Calculated properties

| formula | symmetry | system | theory | remark | result |
|---|---|---|---|---|---|
| HfO2 | Pca21 | Sc on Hf's site next to Sr on Hf's site | HSE06 | the host may rearrange around Sc_Hf–Sr_Hf(+1) | transition level ε(1+/0) measured from the VBM 0.74 eV; transition level ε(1+/0) measured down from the CBM 5.35 eV |
| luzonite-type AlGa3As4 | - | V(Ga) | HSE06 | - | transition level ε(3+/1+) measured from the VBM 0.37 eV; transition level ε(3+/1+) measured down from the CBM 1.29 eV; transition level ε(1+/1-) measured from the VBM 0.47 eV; transition level ε(1+/1-) measured down from the CBM 1.19 eV; transition level ε(1-/2-) measured from the VBM 0.76 eV; transition level ε(1-/2-) measured down from the CBM 0.90 eV |
| TeSO4 | Ima2 | V(O), site 8c at 0.07 0.64 0.5 | r2SCAN with HSE06 band edges | By its imaginary polar vibration the perfect crystal would distort at 0 K, and these numbers are for the undistorted form | transition level ε(2+/1+) measured from the VBM 1.62 eV; transition level ε(2+/1+) measured down from the CBM 2.73 eV; transition level ε(1+/0) measured from the VBM 1.91 eV; transition level ε(1+/0) measured down from the CBM 2.45 eV; transition level ε(0/1-) measured from the VBM 2.74 eV; transition level ε(0/1-) measured down from the CBM 1.62 eV |
| Mg2B24C | P-4n2 | V(C) | r2SCAN with HSE06 band edges | further charges may be stable | transition level ε(2+/0) measured from the VBM 0.94 eV; transition level ε(2+/0) measured down from the CBM 2.45 eV; transition level ε(0/1-) measured from the VBM 1.06 eV; transition level ε(0/1-) measured down from the CBM 2.33 eV |
| Ba2BiInS5 | Cmc21 | N on S's site, site 4a at 0 0.04 0.63 | HSE06 | - | transition level ε(1+/0) measured from the VBM 0.34 eV; transition level ε(1+/0) measured down from the CBM 1.94 eV; transition level ε(0/1-) measured from the VBM 0.50 eV; transition level ε(0/1-) measured down from the CBM 1.77 eV |
| brannerite-type ZnV2O6 | C2/m | Al on Zn's site | r2SCAN with HSE06 band edges | further charges may be stable | transition level ε(1+/0) measured from the VBM 3.12 eV; transition level ε(1+/0) measured down from the CBM 0.70 eV |
| Mg2TeSe | P3m1 | Te(i) | DD-RSH-CAM | - | transition level ε(3+/2+) measured from the VBM 0.02 eV; transition level ε(3+/2+) measured down from the CBM 3.37 eV; transition level ε(2+/1+) measured from the VBM 0.58 eV; transition level ε(2+/1+) measured down from the CBM 2.80 eV; transition level ε(1+/0) measured from the VBM 0.86 eV; transition level ε(1+/0) measured down from the CBM 2.52 eV |
| Li5ReO6 | C2/m | interstitial O | r2SCAN with HSE06 band edges | - | transition level ε(4+/3+) measured from the VBM 0.32 eV; transition level ε(4+/3+) measured down from the CBM 3.28 eV; transition level ε(3+/2+) measured from the VBM 0.63 eV; transition level ε(3+/2+) measured down from the CBM 2.97 eV; transition level ε(2+/1+) measured from the VBM 0.82 eV; transition level ε(2+/1+) measured down from the CBM 2.78 eV |
| Sn3In4O12 | P1 | Sn(i) | HSE06 | further charges may be stable | transition level ε(1+/0) measured from the VBM 2.75 eV; transition level ε(1+/0) measured down from the CBM 0.00 eV |
| akimotoite (MgSiO3) | R-3 | Si on Mg's site | HSE06 | further charges may be stable | transition level ε(2+/0) measured from the VBM 5.46 eV; transition level ε(2+/0) measured down from the CBM 2.68 eV; transition level ε(0/1-) measured from the VBM 7.12 eV; transition level ε(0/1-) measured down from the CBM 1.01 eV; transition level ε(1-/2-) measured from the VBM 7.66 eV; transition level ε(1-/2-) measured down from the CBM 0.48 eV |
| alpha-quartz SiO2 | P3221 | B on Si's site next to B on Si's site | HSE06 | the host may rearrange around B_Si–B_Si(0) | transition level ε(0/1-) measured from the VBM 3.23 eV; transition level ε(0/1-) measured down from the CBM 4.55 eV |
| B4C | Cm | S(C), site 2a at 0.2 0 0.99 | DD-RSH-CAM | - | transition level ε(2+/0) measured from the VBM 1.96 eV; transition level ε(2+/0) measured down from the CBM 2.06 eV; transition level ε(0/1-) measured from the VBM 3.19 eV; transition level ε(0/1-) measured down from the CBM 0.84 eV; transition level ε(1-/2-) measured from the VBM 3.39 eV; transition level ε(1-/2-) measured down from the CBM 0.63 eV |